Ag1 Gd1 O1 Se1 (#129) / PBEsol (remark: another spin order may be lower) / total magnetic moment: 7.0 μB/formula unit
RuSF3 (Cc) / r2SCAN / net magnetic moment: 0.00 μB per formula unit
hexagonal ReB2 / PBE / total magnetic moment: 0.00 μB/formula unit
As1 H1 K1 N1 O2 (#148) / r2SCAN / net magnetic moment: 0.00 μB/formula unit
Mo2 O6 W1 (#136) / HSE06 / total spin moment: 0.00 μB/formula unit
Al2 Ba1 F8 (#139) / r2SCAN / magnetic moment: 0.00 μB per formula unit
K3 Na1 O6 Sn2 (#12) / HSE06 / magnetic moment: 0.00 μB/formula unit
Ag1 Cu1 Ni2 Ru2 (#6) / HSE06 (remark: another spin order may be lower) / magnetic moment: 5.64 μB per formula unit